Computed values

1. Sr4MgRh3O12 (space group Im-3m, No. 229): DFT (r2SCAN) hydrostatic bulk modulus 151 GPa
2. Tl2Mo9S11 (space group R-3): DFT (r2SCAN) hydrostatic bulk modulus 45.5 GPa
3. WNiIr2 (space group I4/mmm): DFT (r2SCAN) hydrostatic bulk modulus 333 GPa
4. Y3CoGa3 (space group C2/m, No. 12): DFT (r2SCAN) hydrostatic bulk modulus 74.3 GPa
5. V2SnC MAX phase: DFT (r2SCAN) hydrostatic bulk modulus 136 GPa
6. Sr3LaV3O12 (space group Cm): DFT (r2SCAN) hydrostatic bulk modulus 83.6 GPa
7. Pd3Pt4Al (space group I4/mmm, No. 139): DFT (r2SCAN) hydrostatic bulk modulus 224 GPa
8. 3C-BaRuO3: DFT (r2SCAN) hydrostatic bulk modulus 169 GPa